DFT results

Crystal	Symmetry	Theory	Result
IrRuYB<sub>2</sub>	I-4m2	r²SCAN	energy above the convex hull 61 meV per atom; atomisation energy per atom 6.69 eV per atom; electronic density of states at the Fermi level N(E<sub>F</sub>) 0.18 per eV per atom; Sommerfeld constant without mass enhancement 2.15 mJ/(mol K²); volumetric mass density 9.33 g/cm³; energy of formation including the spin-orbit interaction -0.699 eV per atom
PtY<sub>2</sub>Si<sub>3</sub>	Imm2	r²SCAN	energy above the convex hull 63 meV per atom; atomisation energy per atom 5.68 eV per atom; electronic density of states at the Fermi level N(E<sub>F</sub>) 0.40 per eV per atom; Sommerfeld constant without mass enhancement 5.64 mJ/(mol K²); volumetric mass density 6.50 g/cm³; energy of formation including the spin-orbit interaction -1.022 eV per atom
Gd<sub>3</sub>CeN<sub>4</sub>	P2/c	r²SCAN	energy above the convex hull 2 meV per atom; atomisation energy per atom 6.16 eV per atom; electronic density of states at the Fermi level N(E<sub>F</sub>) 0.37 per eV per atom; Sommerfeld constant without mass enhancement 7.04 mJ/(mol K²); volumetric mass density 8.89 g/cm³
Pd<sub>4</sub>Ni<sub>3</sub>Fe<sub>2</sub>	C2/m	r²SCAN	energy above the convex hull 95 meV per atom; atomisation energy per atom 4.46 eV per atom; electronic density of states at the Fermi level N(E<sub>F</sub>) 0.88 per eV per atom; Sommerfeld constant without mass enhancement 18.63 mJ/(mol K²); volumetric mass density 10.12 g/cm³
Eu<sub>2</sub>SrSbBr<sub>3</sub>	P4/mmm	r2SCAN+rVV10	energy above the convex hull 52 meV per atom; atomisation energy per atom 3.96 eV per atom; electronic density of states at the Fermi level N(E<sub>F</sub>) 0.016 per eV per atom; Sommerfeld constant without mass enhancement 0.28 mJ/(mol K²); volumetric mass density 4.98 g/cm³; energy of formation including the spin-orbit interaction -1.954 eV per atom
La2AlSi2	P4/mbm	r²SCAN	energy above the convex hull 91 meV per atom; atomisation energy per atom 4.84 eV per atom; electronic density of states at the Fermi level N(E<sub>F</sub>) 0.44 per eV per atom; Sommerfeld constant without mass enhancement 5.15 mJ/(mol K²); volumetric mass density 5.05 g/cm³
YFe3CoB	P6/mmm	r²SCAN	energy above the convex hull 81 meV per atom; atomisation energy per atom 5.01 eV per atom; electronic density of states at the Fermi level N(E<sub>F</sub>) 0.42 per eV per atom; Sommerfeld constant without mass enhancement 5.88 mJ/(mol K²); volumetric mass density 6.86 g/cm³
ZnNi<sub>2</sub>Sc<sub>2</sub>	P4/mbm	r²SCAN	energy above the convex hull 67 meV per atom; atomisation energy per atom 4.19 eV per atom; electronic density of states at the Fermi level N(E<sub>F</sub>) 0.81 per eV per atom; Sommerfeld constant without mass enhancement 9.60 mJ/(mol K²); volumetric mass density 5.74 g/cm³
Ag<sub>3</sub>BrF<sub>5</sub>	C2/m	r²SCAN	energy above the convex hull 50 meV per atom; atomisation energy per atom 2.70 eV per atom; electronic density of states at the Fermi level N(E<sub>F</sub>) 0.25 per eV per atom; Sommerfeld constant without mass enhancement 5.22 mJ/(mol K²); volumetric mass density 5.57 g/cm³
hexagonal Er2CoAl3	P63/mmc, no. 194	r²SCAN	energy above the convex hull 0.0 meV per atom; electronic density of states at the Fermi level N(E<sub>F</sub>) 0.47 per eV per atom; Sommerfeld constant without mass enhancement 6.60 mJ/(mol K²); volumetric mass density 7.18 g/cm³; net magnetic moment excluding 4f moments 0.00 μB per formula unit
La<sub>6</sub>C<sub>2</sub>NF<sub>3</sub>	C2/m	r²SCAN	energy above the convex hull 31 meV per atom; atomisation energy per atom 5.74 eV per atom; electronic density of states at the Fermi level N(E<sub>F</sub>) 0.36 per eV per atom; Sommerfeld constant without mass enhancement 10.3 mJ/(mol K²); volumetric mass density 6.70 g/cm³
Ga<sub>6</sub>Mn<sub>5</sub>	C2/m	r²SCAN	energy above the convex hull 40 meV per atom; atomisation energy per atom 3.20 eV per atom; electronic density of states at the Fermi level N(E<sub>F</sub>) 0.47 per eV per atom; Sommerfeld constant without mass enhancement 12.3 mJ/(mol K²); volumetric mass density 6.96 g/cm³
Ni<sub>9</sub>Mn<sub>2</sub>Te	P4/mmm	r²SCAN	energy above the convex hull 61 meV per atom; atomisation energy per atom 4.33 eV per atom; electronic density of states at the Fermi level N(E<sub>F</sub>) 0.46 per eV per atom; Sommerfeld constant without mass enhancement 13.0 mJ/(mol K²); volumetric mass density 9.00 g/cm³; energy of formation including the spin-orbit interaction -0.105 eV per atom
CeTe<sub>2</sub>S	Cmcm	r2SCAN+rVV10	energy above the convex hull 0.0 meV per atom; atomisation energy per atom 4.51 eV per atom; electronic density of states at the Fermi level N(E<sub>F</sub>) 0.24 per eV per atom; Sommerfeld constant without mass enhancement 2.28 mJ/(mol K²); volumetric mass density 6.31 g/cm³; energy of formation including the spin-orbit interaction -1.395 eV per atom
Ga<sub>2</sub>Pd<sub>8</sub>Te	Immm	r²SCAN	energy above the convex hull 50 meV per atom; atomisation energy per atom 4.12 eV per atom; electronic density of states at the Fermi level N(E<sub>F</sub>) 0.37 per eV per atom; Sommerfeld constant without mass enhancement 9.7 mJ/(mol K²); volumetric mass density 10.73 g/cm³; energy of formation including the spin-orbit interaction -0.407 eV per atom
InLa<sub>6</sub>Ge<sub>2</sub>S<sub>14</sub>	P3	r²SCAN	energy above the convex hull 42 meV per atom; atomisation energy per atom 5.09 eV per atom; electronic density of states at the Fermi level N(E<sub>F</sub>) 0.17 per eV per atom; Sommerfeld constant without mass enhancement 9.4 mJ/(mol K²); volumetric mass density 4.62 g/cm³
Y<sub>3</sub>La	R-3m	r²SCAN	energy above the convex hull 23 meV per atom; atomisation energy per atom 4.05 eV per atom; electronic density of states at the Fermi level N(E<sub>F</sub>) 1.04 per eV per atom; Sommerfeld constant without mass enhancement 9.80 mJ/(mol K²); volumetric mass density 4.81 g/cm³
Ni<sub>21</sub>Hf<sub>8</sub>	P-1	r²SCAN	energy above the convex hull 45 meV per atom; atomisation energy per atom 5.58 eV per atom; electronic density of states at the Fermi level N(E<sub>F</sub>) 0.64 per eV per atom; Sommerfeld constant without mass enhancement 43.5 mJ/(mol K²); volumetric mass density 11.71 g/cm³; energy of formation including the spin-orbit interaction -0.461 eV per atom
Y5Sc4	P63/mcm	r²SCAN	energy above the convex hull 79 meV per atom; atomisation energy per atom 4.00 eV per atom; electronic density of states at the Fermi level N(E<sub>F</sub>) 1.02 per eV per atom; Sommerfeld constant without mass enhancement 21.60 mJ/(mol K²); volumetric mass density 3.95 g/cm³
Sn<sub>2</sub>BaP<sub>2</sub>	R-3m	r2SCAN+rVV10	energy above the convex hull 6 meV per atom; atomisation energy per atom 3.86 eV per atom; electronic density of states at the Fermi level N(E<sub>F</sub>) 0.014 per eV per atom; Sommerfeld constant without mass enhancement 0.15 mJ/(mol K²); volumetric mass density 5.30 g/cm³; energy of formation including the spin-orbit interaction -0.608 eV per atom
Eu<sub>4</sub>AsSe<sub>3</sub>	I4/mmm	r2SCAN+rVV10	energy above the convex hull 0.0 meV per atom; atomisation energy per atom 4.74 eV per atom; electronic density of states at the Fermi level N(E<sub>F</sub>) 1.16 per eV per atom; Sommerfeld constant without mass enhancement 21.92 mJ/(mol K²); volumetric mass density 6.85 g/cm³
ZrSc<sub>3</sub>C<sub>2</sub>S<sub>2</sub>	P3m1	r²SCAN	energy above the convex hull 37 meV per atom; atomisation energy per atom 6.41 eV per atom; electronic density of states at the Fermi level N(E<sub>F</sub>) 0.27 per eV per atom; Sommerfeld constant without mass enhancement 5.12 mJ/(mol K²); volumetric mass density 4.24 g/cm³
RhAs4	P21/c	r²SCAN	energy above the convex hull 108 meV per atom; atomisation energy per atom 3.67 eV per atom; electronic density of states at the Fermi level N(E<sub>F</sub>) 0.19 per eV per atom; Sommerfeld constant without mass enhancement 2.25 mJ/(mol K²); volumetric mass density 7.01 g/cm³
ZnMg<sub>2</sub>La	Cmcm	r²SCAN	energy above the convex hull 37 meV per atom; atomisation energy per atom 2.42 eV per atom; electronic density of states at the Fermi level N(E<sub>F</sub>) 0.69 per eV per atom; Sommerfeld constant without mass enhancement 6.56 mJ/(mol K²); volumetric mass density 4.24 g/cm³
IrZr<sub>6</sub>Sb<sub>2</sub>	P-62m	r²SCAN	energy above the convex hull 0.0 meV per atom; atomisation energy per atom 5.94 eV per atom; electronic density of states at the Fermi level N(E<sub>F</sub>) 0.62 per eV per atom; Sommerfeld constant without mass enhancement 13.14 mJ/(mol K²); volumetric mass density 8.30 g/cm³; energy of formation including the spin-orbit interaction -0.788 eV per atom
ZrTi2Ni2	P4/mbm	r²SCAN	energy above the convex hull 90 meV per atom; atomisation energy per atom 5.13 eV per atom; electronic density of states at the Fermi level N(E<sub>F</sub>) 0.91 per eV per atom; Sommerfeld constant without mass enhancement 10.75 mJ/(mol K²); volumetric mass density 6.59 g/cm³
PuYbLi<sub>2</sub>F<sub>8</sub>	I-4	r²SCAN	energy above the convex hull 0.0 meV per atom; atomisation energy per atom 5.13 eV per atom; electronic density of states at the Fermi level N(E<sub>F</sub>) 0.91 per eV per atom; Sommerfeld constant without mass enhancement 25.7 mJ/(mol K²); volumetric mass density 6.52 g/cm³; energy of formation including the spin-orbit interaction -3.848 eV per atom
Ba2AgAtO6	R-3	r²SCAN	energy above the convex hull 0.0 meV per atom; electronic density of states at the Fermi level N(E<sub>F</sub>) 0.20 per eV per atom; Sommerfeld constant without mass enhancement 4.8 mJ/(mol K²); volumetric mass density 7.28 g/cm³; energy of formation including the spin-orbit interaction -1.474 eV per atom
Mg2InBi2	P4/mbm	r2SCAN+rVV10	energy above the convex hull 148 meV per atom; atomisation energy per atom 2.34 eV per atom; electronic density of states at the Fermi level N(E<sub>F</sub>) 0.34 per eV per atom; Sommerfeld constant without mass enhancement 4.00 mJ/(mol K²); volumetric mass density 7.17 g/cm³; energy of formation including the spin-orbit interaction -0.053 eV per atom
BaLa4Cu4FeO13	P4/m	r²SCAN	energy above the convex hull 0.0 meV per atom; atomisation energy per atom 5.65 eV per atom; electronic density of states at the Fermi level N(E<sub>F</sub>) 0.20 per eV per atom; Sommerfeld constant without mass enhancement 10.8 mJ/(mol K²); volumetric mass density 6.96 g/cm³
In<sub>2</sub>Zn<sub>15</sub>Ca<sub>2</sub>	R-3m	r²SCAN	energy above the convex hull 56 meV per atom; atomisation energy per atom 1.82 eV per atom; electronic density of states at the Fermi level N(E<sub>F</sub>) 0.24 per eV per atom; Sommerfeld constant without mass enhancement 11.0 mJ/(mol K²); volumetric mass density 6.72 g/cm³
Pd<sub>8</sub>As	I4/mmm	r²SCAN	energy above the convex hull 69 meV per atom; atomisation energy per atom 4.08 eV per atom; electronic density of states at the Fermi level N(E<sub>F</sub>) 1.16 per eV per atom; Sommerfeld constant without mass enhancement 24.57 mJ/(mol K²); volumetric mass density 11.44 g/cm³